IrCuIn₄ [I4/mcm] | r2SCAN | energy above the convex hull 59 meV atom⁻¹ | cohesive energy 3.58 eV atom⁻¹ | DOS(EF) 0.48 per eV per atom | γ_bare 6.78 mJ/(mol K²) | theoretical density 9.89 g/cc | DFT+SOC formation energy -0.136 eV atom⁻¹
gamma-molybdenum monocarbide (MoC) | PBEsol+DMFT | electronic heat capacity coefficient 1.028 mJ/(mol K²); vs lab value: MoC (phase not stated): Sommerfeld coefficient 4.4 mJ/(mol K²) (nearly stoichiometric, composition closest to 1:1)
Ba₂NiPt₆P [R-3m] | r2SCAN | energy above the convex hull 51 meV atom⁻¹ | cohesive energy 5.32 eV atom⁻¹ | DOS(EF) 0.44 per eV per atom | γ_bare 10.3 mJ/(mol K²) | theoretical density 12.31 g/cc | DFT+SOC formation energy -0.669 eV atom⁻¹
Fe3NiP8 [P2/m] | r2SCAN | energy above the convex hull 16 meV atom⁻¹ | cohesive energy 4.23 eV atom⁻¹ | DOS(EF) 0.13 per eV per atom | γ_bare 3.6 mJ/(mol K²) | theoretical density 5.10 g/cc
Sc6Bi2SbSe3 [C2/m] | r2SCAN | energy above the convex hull 49 meV atom⁻¹ | cohesive energy 4.58 eV atom⁻¹ | DOS(EF) 0.51 per eV per atom | γ_bare 14.5 mJ/(mol K²) | theoretical density 6.21 g/cc | DFT+SOC formation energy -1.336 eV atom⁻¹
YCu3Pt4O12 [Im-3] | r²SCAN+U | energy above the convex hull 101 meV atom⁻¹ | DOS(EF) 0.28 per eV per atom | γ_bare 13.2 mJ/(mol K²) | theoretical density 9.68 g/cc | DFT+SOC formation energy -1.109 eV atom⁻¹
ScRuCo₂C [P4/mmm], (001) in-plane biaxial strain of +2%, no out-of-plane cell relaxation | PBEsol+DMFT | electronic heat capacity coefficient 18.125 mJ/(mol K²)
Sb2Se3 [P21/c] | r²SCAN+rVV10 | phonon entropy at 50 K 41.5 J/(mol K) | phonon entropy at 100 K 95.0 J/(mol K) | phonon entropy at 200 K 169.0 J/(mol K) | phonon entropy at 298 K 216.5 J/(mol K) | phonon entropy at 600 K 302.0 J/(mol K) | phonon entropy at 1000 K 365.0 J/(mol K); vs lab value: Sb2Se3 (orthorhombic, Pnma): standard entropy 212.1 J/(mol K) (298 K)
ZrCoSi [Pnma] | r2SCAN | heat capacity Cp at 300 K 68.4 J/(mol K) | heat capacity per unit mass at 300 K 0.384 J/g·K | electronic specific heat Cel 1.2 J/(mol K)
NiPd₃Ge₂ [Ibam] | r2SCAN | energy above the convex hull 38 meV atom⁻¹ | cohesive energy 4.56 eV atom⁻¹ | DOS(EF) 0.16 per eV per atom | γ_bare 2.28 mJ/(mol K²) | theoretical density 9.98 g/cc
LaYRhGa [Amm2] | r2SCAN | energy above the convex hull 51 meV atom⁻¹ | cohesive energy 4.82 eV atom⁻¹ | DOS(EF) 0.77 per eV per atom | γ_bare 7.20 mJ/(mol K²) | theoretical density 6.85 g/cc
Ca₆GaSb₂ [P-62m] | r²SCAN+rVV10 | energy above the convex hull 22 meV atom⁻¹ | cohesive energy 3.27 eV atom⁻¹ | DOS(EF) 0.27 per eV per atom | γ_bare 5.76 mJ/(mol K²) | theoretical density 3.35 g/cc | DFT+SOC formation energy -0.830 eV atom⁻¹
Ti₂Ni₅Pt [Pbam] | r2SCAN | energy above the convex hull 13 meV atom⁻¹ | cohesive energy 5.34 eV atom⁻¹ | DOS(EF) 0.18 per eV per atom | γ_bare 3.44 mJ/(mol K²) | theoretical density 10.06 g/cc | DFT+SOC formation energy -0.551 eV atom⁻¹
PtRhO₄ [I4₁md] | r2SCAN | energy above the convex hull 11 meV atom⁻¹ | cohesive energy 4.53 eV atom⁻¹ | DOS(EF) 0.37 per eV per atom | γ_bare 5.16 mJ/(mol K²) | theoretical density 9.43 g/cc | DFT+SOC formation energy -0.799 eV atom⁻¹
GaVO₄ (gallium vanadate) [Cmcm] | LDA | min. optical phonon freq. at Γ (imag. as negative) 151.6 1/cm | orientationally averaged electronic relative permittivity εr,∞ 4.477 | isotropically averaged linear thermal expansion coefficient (TEC) at 300 K 5.546 10⁻⁶/K | Grüneisen constant γ at 300 K 0.648 | heat capacity at 300 K under constant pressure 107.58 J/(mol K) | S(298.15 K) 100.20 J/(mol K)
Y₃ZnGa [Cmcm] | r2SCAN | energy above the convex hull 54 meV atom⁻¹ | cohesive energy 3.77 eV atom⁻¹ | DOS(EF) 0.62 per eV per atom | γ_bare 7.30 mJ/(mol K²) | theoretical density 5.36 g/cc
Ca3Pt4Ge4 [Immm] | r2SCAN | energy above the convex hull 15 meV atom⁻¹ | cohesive energy 4.95 eV atom⁻¹ | DOS(EF) 0.40 per eV per atom | γ_bare 10.4 mJ/(mol K²) | theoretical density 8.86 g/cc | DFT+SOC formation energy -0.882 eV atom⁻¹
HoCo₃B₂ [P6/mmm] | r2SCAN | constant-volume heat capacity (Cv, 50 K) 19.2 J/(mol K) | constant-volume heat capacity (Cv, 100 K) 55.8 J/(mol K) | constant-volume heat capacity (Cv, 200 K) 100.2 J/(mol K) | constant-volume heat capacity (Cv, 298 K) 121.2 J/(mol K) | constant-volume heat capacity (Cv, 600 K) 141.0 J/(mol K) | constant-volume heat capacity (Cv, 1000 K) 146.4 J/(mol K)
AuTeSe [P2/c] | r²SCAN+rVV10 | energy above the convex hull 41 meV atom⁻¹ | cohesive energy 3.06 eV atom⁻¹ | DOS(EF) 0.20 per eV per atom | γ_bare 1.44 mJ/(mol K²) | theoretical density 9.02 g/cc | DFT+SOC formation energy -0.056 eV atom⁻¹
BeP₂ (beryllium diphosphide) [C2/c] | r2SCAN | constant-volume heat capacity (Cv, 50 K) 4.2 J/(mol K) | constant-volume heat capacity (Cv, 100 K) 17.1 J/(mol K) | constant-volume heat capacity (Cv, 200 K) 40.5 J/(mol K) | constant-volume heat capacity (Cv, 298 K) 54.3 J/(mol K) | constant-volume heat capacity (Cv, 600 K) 68.7 J/(mol K) | constant-volume heat capacity (Cv, 1000 K) 72.6 J/(mol K)
SrLa₄Bi₅ [Immm] | r²SCAN+rVV10 | energy above the convex hull 44 meV atom⁻¹ | cohesive energy 4.36 eV atom⁻¹ | DOS(EF) 0.46 per eV per atom | γ_bare 10.8 mJ/(mol K²) | theoretical density 7.61 g/cc | DFT+SOC formation energy -1.222 eV atom⁻¹
Mg₃Rh₄Sb [R-3m] | r2SCAN | energy above the convex hull 14 meV atom⁻¹ | cohesive energy 4.32 eV atom⁻¹ | DOS(EF) 0.22 per eV per atom | γ_bare 4.24 mJ/(mol K²) | theoretical density 8.32 g/cc | DFT+SOC formation energy -0.630 eV atom⁻¹
NiAsSe [Pca21] | r2SCAN | energy above the convex hull 0.0 meV atom⁻¹ | cohesive energy 3.66 eV atom⁻¹ | DOS(EF) 0.54 per eV per atom | γ_bare 3.84 mJ/(mol K²) | theoretical density 7.08 g/cc; vs lab value: NiAsSe (jolliffeite, Pa-3): density 7.1 g/cm³
Fe2GaAl [I4/mmm] | PBEsol+DMFT | electronic heat capacity coefficient 25.132 mJ/(mol K²)